DFT results

When orthorhombic FHMg in Cmmm, orthorhombic is calculated with HSE06, the calculated least direct gap is 5.48 eV, the density is 2.31 g/cm³ and the energy above competing phases is 27 meV/atom. We ran HSE06 on Li3Zn3PS3 in Cmc21 and found that its calculated least direct gap is 2.68 eV, its density is 3.26 g/cm³ and its energy above competing phases is 106 meV/atom. We ran BEEF-vdW on triclinic B2Cu2S5Zn in P1, triclinic (compare: mixture) and found that its formation energy in BEEF-vdW is -0.401 eV per atom, its spread of the formation energy over BEEF-vdW's ensemble is 0.097 eV per atom, its spread of the energy above the mixture of its competing phases is 5 meV per atom and its share of the ensemble in which it lies below the mixture of its competing phases is 0.0 %. When trigonal Hf2N3Ti in P-3m1, trigonal is calculated with r2SCAN, the density of states within about 0.2 eV of the Fermi level is 0.333 states/eV per atom, the Drude plasma energy (mean over directions) is 7.203 eV, the Drude plasma energy (in the basal plane) is 7.304 eV, the Drude plasma energy (along c) is 6.997 eV, the resistivity times mean free path, ρλ (mean over directions) is 7.938 10⁻¹⁶ Ω m² and the resistivity times mean free path, ρλ (in the basal plane) is 7.361 10⁻¹⁶ Ω m².